Within r2SCAN meta-GGA, PdCo3Sc2 (space group P63/mmc, #194) is found to have a mean ε2 over 800–2500 nm (interband only, no Drude term) of 48.

Within r2SCAN meta-GGA, Zr2Hf3Ge3 (space group P63/mcm, #193) is found to have a mean ε2 over 800–2500 nm (interband only, no Drude term) of 27.

Within r2SCAN meta-GGA, Zn4PdCa (space group F-43m, #216) is found to have a mean ε2 over 800–2500 nm (interband only, no Drude term) of 26.

Ga2La2Te (space group R-3m, #166) was studied in r2SCAN+rVV10, where its mean ε2 over 800–2500 nm (interband only, no Drude term) equals 15.

Within r2SCAN meta-GGA, In4Ba3Ge2 (space group C2/m, #12) is found to have a mean ε2 over 800–2500 nm (interband only, no Drude term) of 15.

InTi3Se6 (space group R-3) was studied in r2SCAN+rVV10, where its mean ε2 over 800–2500 nm (interband only, no Drude term) equals 11.

RhPt5Zn4 (space group P4/mmm) was studied in r2SCAN meta-GGA, where its mean ε2 over 800–2500 nm (interband only, no Drude term) equals 44.

Within r2SCAN meta-GGA, Pd4Mo (space group I4/m, #87) is found to have a mean ε2 over 800–2500 nm (interband only, no Drude term) of 54.

Zr2MoGa (space group P4/mmm) was studied in r2SCAN meta-GGA, where its mean ε2 over 800–2500 nm (interband only, no Drude term) equals 32.

TiCe3Sb5 (space group P63/mcm, #193) was studied in r2SCAN+rVV10, where its mean ε2 over 800–2500 nm (interband only, no Drude term) equals 24.

VCr4Al (space group P4/mmm) was studied in r2SCAN meta-GGA, where its mean ε2 over 800–2500 nm (interband only, no Drude term) equals 15.

Tl3Er5 (space group P63/mcm, #193) was studied in r2SCAN meta-GGA, where its mean ε2 over 800–2500 nm (interband only, no Drude term) equals 28.

Within r2SCAN meta-GGA, Al3NiSc2 (space group P63/mmc, #194) is found to have a mean ε2 over 800–2500 nm (interband only, no Drude term) of 37.

Within r2SCAN meta-GGA, GaZnTa (space group Amm2, #38) is found to have a mean ε2 over 800–2500 nm (interband only, no Drude term) of 35.

Within r2SCAN meta-GGA, PdCrV2 (space group P4/mmm, #123) is found to have a mean ε2 over 800–2500 nm (interband only, no Drude term) of 43.

Zn5Sc4Ca (space group P4/mmm, #123) was studied in r2SCAN meta-GGA, where its mean ε2 over 800–2500 nm (interband only, no Drude term) equals 18.

Ni3Ti5 (space group I4/mcm, #140) was studied in r2SCAN meta-GGA, where its mean ε2 over 800–2500 nm (interband only, no Drude term) equals 54.

Within r2SCAN meta-GGA, ordered Mg0.6Zn0.4 (space group P42/mnm, #136) is found to have a mean ε2 over 800–2500 nm (interband only, no Drude term) of 68.

Within r2SCAN meta-GGA, Hf3Ge2P (space group Immm, #71) is found to have a mean ε2 over 800–2500 nm (interband only, no Drude term) of 16.

Within r2SCAN meta-GGA, Re3Pr2B6 (space group C2/c, #15) is found to have a mean ε2 over 800–2500 nm (interband only, no Drude term) of 26.

ZrPd4Zn3 (space group R-3m) was studied in r2SCAN meta-GGA, where its mean ε2 over 800–2500 nm (interband only, no Drude term) equals 33.

Within r2SCAN meta-GGA, ReTm2C2 (space group Pnma, #62) is found to have a mean ε2 over 800–2500 nm (interband only, no Drude term) of 17.

Within r2SCAN+rVV10, Bi2Cu2Sr (space group P21/m, #11) is found to have a mean ε2 over 800–2500 nm (interband only, no Drude term) of 20.

Rh12Y2P7 (space group P-3, #147) was studied in r2SCAN meta-GGA, where its mean ε2 over 800–2500 nm (interband only, no Drude term) equals 27.

Within r2SCAN meta-GGA, CoNb2 (space group I4/mcm, #140) is found to have a mean ε2 over 800–2500 nm (interband only, no Drude term) of 64.

Within r2SCAN meta-GGA, Al9Rh2 (space group P21/c, #14) is found to have a mean ε2 over 800–2500 nm (interband only, no Drude term) of 41.

Within r2SCAN meta-GGA, AuZr4C2 (space group Cmcm, #63) is found to have a mean ε2 over 800–2500 nm (interband only, no Drude term) of 32.

MnZr6Se2 (space group P-62m, #189) was studied in r2SCAN meta-GGA, where its mean ε2 over 800–2500 nm (interband only, no Drude term) equals 46.

Within r2SCAN meta-GGA, In3IrY4 (space group P4/mmm, #123) is found to have a mean ε2 over 800–2500 nm (interband only, no Drude term) of 31.

Within r2SCAN meta-GGA, ZnPt2Y (space group Pnma, #62) is found to have a mean ε2 over 800–2500 nm (interband only, no Drude term) of 30.

Sc2Ru3Si5 (space group Ibam) was studied in r2SCAN meta-GGA, where its mean ε2 over 800–2500 nm (interband only, no Drude term) equals 21.

Within r2SCAN meta-GGA, TiNbMnRu (space group P4mm) is found to have a mean ε2 over 800–2500 nm (interband only, no Drude term) of 25.